Simulation summary

DFT-r2SCAN gives KNaP2 (P212121) a unit-cell volume of 404.0 Å³, a number of formula units Z of 4 and a volume per atom of 25.25 Å³. DFT-r2SCAN predicts that Mn3P (Pm-3m) has a unit cell volume (Z = 1) of 49.56 Å³ and a volume per atom of 12.39 Å³.